Simulation summary

Crystal  Symmetry  Functional  Result
MnGe<sub>2</sub>  I4/mcm, tetragonal  r²SCAN  cell volume 182.6 Å³; number of formula units Z 4
GeTe<sub>2</sub>O<sub>6</sub>  P2<sub>1</sub>/c, monoclinic  PBE  cell volume 286.6 Å³; number of atoms in the cell 18; volume per atom 15.92 Å³
Zn<sub>5</sub>STe<sub>4</sub>  I-4, tetragonal  PBEsol+D3(BJ)  cell volume 498.8 Å³; number of formula units Z 2; volume per atom 24.94 Å³
Ca3CoN3  P63/m  r²SCAN  cell volume (Z = 2) 220.5 Å³; volume per atom 15.75 Å³
Ga2In2BN5  Imm2  MACE-MPA-0 (machine-learned potential)  cell volume 235.0 Å³; number of formula units Z 2
In<sub>4</sub>FeMgO<sub>8</sub>  P222<sub>1</sub>, orthorhombic  r²SCAN+U  cell volume 354.8 Å³; number of atoms in the cell 28; volume per atom 12.67 Å³
NdPt2B2C  I4/mmm  r²SCAN+rVV10  cell volume 157.8 Å³; number of atoms in the cell 12
GaCuPd<sub>4</sub>  C2/m, monoclinic  r²SCAN  cell volume (12 atoms) 169.4 Å³; volume per atom 14.12 Å³
Al<sub>5</sub>CoTi  P4/mmm, tetragonal  LDA  cell volume (7 atoms) 102.3 Å³; volume per atom 14.61 Å³
SrMgOsO6  P-31c  r²SCAN+rVV10  cell volume 243.7 Å³; number of atoms in the cell 18
Ti4Mn5NiGe2  Amm2  r²SCAN  cell volume (24 atoms) 339.6 Å³; volume per atom 14.15 Å³
Al<sub>2</sub>Cu<sub>3</sub>Pt<sub>3</sub>  Pmmm, orthorhombic  PET-OMat-S (machine-learned potential)  cell volume (8 atoms) 110.0 Å³; volume per atom 13.76 Å³
ordered ZrTa<sub>0.5</sub>Nb<sub>0.5</sub>N<sub>2</sub>  Pmm2, orthorhombic  rVV10  cell volume 93.40 Å³; number of atoms in the cell 8
HfPdO<sub>4</sub>  P2<sub>1</sub>/c, monoclinic  r²SCAN  cell volume 792.7 Å³; number of atoms in the cell 72; volume per atom 11.01 Å³
NbZrSiGe  Pmm2, orthorhombic  PET-MAD-S 1.6 (machine-learned potential)  cell volume (8 atoms) 140.3 Å³; volume per atom 17.54 Å³
NaSbS2  P21/c  r²SCAN+rVV10  cell volume (Z = 4) 374.7 Å³
AlBa<sub>4</sub>Si<sub>3</sub>  Amm2, orthorhombic  r²SCAN  cell volume (16 atoms) 533.0 Å³
MnFe2Rh9  P4/mmm  r²SCAN  cell volume (12 atoms) 162.7 Å³; volume per atom 13.56 Å³
Pd<sub>12</sub>P<sub>5</sub>  I4/m, tetragonal  r²SCAN  cell volume 497.4 Å³; number of atoms in the cell 34
MoHf<sub>3</sub>Si<sub>2</sub>  Cmmm, orthorhombic  r²SCAN  cell volume 208.9 Å³; number of formula units Z 2; volume per atom 17.41 Å³
NdNi2P2  I4/mmm  r²SCAN  cell volume 146.4 Å³; number of formula units Z 2
TiCrO<sub>4</sub>  I4<sub>1</sub>/a, tetragonal  r²SCAN+U  cell volume (Z = 8) 478.1 Å³; volume per atom 9.960 Å³
FePt5  Cmmm  EAM (force field)  cell volume 171.3 Å³; number of atoms in the cell 12
Ga2Al3Sb5  Imm2  PBEsol  cell volume 580.7 Å³; number of formula units Z 2
TiO<sub>2</sub> (titanium dioxide)  Pnma, orthorhombic  PET-OMat-S (machine-learned potential)  cell volume 206.2 Å³; number of atoms in the cell 12; volume per atom 17.19 Å³
Sc<sub>3</sub>SbSe<sub>2</sub>Te<sub>4</sub>  Pm, monoclinic  r²SCAN+D3(BJ)  cell volume (Z = 1) 284.6 Å³
SnZnGePAs  P1, triclinic  HSE06  cell volume 110.1 Å³; number of atoms in the cell 5; volume per atom 22.01 Å³
Ag<sub>2</sub>AsPO<sub>6</sub>  C2/m, monoclinic  PET-MAD-S 1.6 (machine-learned potential)  cell volume 482.2 Å³; number of formula units Z 4; volume per atom 12.06 Å³
AgInTe<sub>2</sub> (silver indium telluride)  I-42d, tetragonal  PBE  cell volume 569.9 Å³; number of formula units Z 4
AcRbTe<sub>2</sub>  P6<sub>3</sub>/mmc, hexagonal  r²SCAN  cell volume 352.8 Å³; number of atoms in the cell 8; volume per atom 44.10 Å³
SrRuCoO6  P-31m  PET-OMat-S (machine-learned potential)  cell volume (Z = 2) 241.2 Å³
In<sub>8</sub>Ir<sub>2</sub>CaSr  Pmm2, orthorhombic  PBEsol  cell volume 277.8 Å³; number of formula units Z 1